{"compound": "anhydrous calcium sulfate", "space_group": "P2₁3", "method": "HSE", "calculated direct band gap [eV]": 7.44}
{"compound": "Cs3Lu2Cl9", "space_group": "P-3m1", "method": "GGA-PBE", "calculated direct band gap [eV]": 4.91}
{"compound": "CsCd₄As₃", "space_group": "P4/mmm", "method": "HSE", "calculated direct band gap [eV]": 0.84}
{"compound": "LiGaS2", "space_group": "P212121", "method": "HSE", "calculated direct band gap [eV]": 3.99, "experimental value": "LiGaS2 (Pna21): band gap = 4.15 eV"}
{"compound": "Sn₃SeS₂", "space_group": "P2₁", "method": "HSE", "calculated direct band gap [eV]": 1.56, "mass per unit volume [g/cc]": 5.14}
{"compound": "Ba3GaN3", "space_group": "P63/m", "method": "HSE", "calculated direct band gap [eV]": 1.28}
{"compound": "GaTeBr₃Cl₄", "space_group": "P3", "method": "r2SCAN+D4", "calculated direct band gap [eV]": 3.37}
{"compound": "K₂NiAs₂", "space_group": "Cmcm", "method": "r²SCAN", "calculated direct band gap [eV]": 0.35}
{"compound": "Tl4Al3Ge3O12Cl", "space_group": "P21", "method": "r²SCAN", "calculated direct band gap [eV]": 3.31}
{"compound": "RbPbGaO₄", "space_group": "I4̄", "method": "HSE", "calculated direct band gap [eV]": 2.98, "mass per unit volume [g/cc]": 5.12}
{"compound": "BaPtO2", "space_group": "Cmcm", "method": "HSE", "calculated direct band gap [eV]": 3.56}
{"compound": "Ga(NH₂)F₂", "space_group": "Imm2", "method": "HSE06+D3", "calculated direct band gap [eV]": 6.58, "mass per unit volume [g/cc]": 3.29, "ΔE vs. competing phases [meV per atom]": 22}
{"compound": "TlInSiS₄", "space_group": "I222", "method": "HSE", "calculated direct band gap [eV]": 3.47, "calculated band gap including spin-orbit coupling [eV]": 3.25}
{"compound": "KFeO2", "space_group": "I-4", "method": "r2SCAN+U", "calculated direct band gap [eV]": 3.10}
{"compound": "SrLu₂BeO₅", "space_group": "I4/mcm", "method": "HSE", "calculated direct band gap [eV]": 6.19}
{"compound": "RaAg₂Hg₂S₄", "space_group": "P4/nbm", "method": "HSE", "calculated direct band gap [eV]": 2.52}
{"compound": "CsAuS", "space_group": "Cmcm", "method": "r2SCAN+rVV10", "calculated direct band gap [eV]": 2.30}
{"compound": "Rb₃Fe₂Cl₉", "space_group": "P3̄m1", "method": "r2SCAN+U", "calculated direct band gap [eV]": 2.29}
{"compound": "HBO2", "space_group": "C2", "method": "r²SCAN", "calculated direct band gap [eV]": 7.08}
{"compound": "AcPaO₄", "space_group": "P4/mmm", "method": "r²SCAN", "calculated direct band gap [eV]": 2.57}
{"compound": "plumbous iodide", "space_group": "P6₃/mmc", "method": "HSE", "calculated direct band gap [eV]": 3.00, "experimental value": "PbI2 (hexagonal, P-3m1): band gap = 2.32 eV (298 K)"}
{"compound": "KGeTaS₅", "space_group": "P1̄", "method": "HSE", "calculated direct band gap [eV]": 1.55}
{"compound": "AgCdScI₆", "space_group": "P312", "method": "HSE", "calculated direct band gap [eV]": 2.41}
{"compound": "PbYO2Cl", "space_group": "I4mm", "method": "HSE", "calculated direct band gap [eV]": 4.34}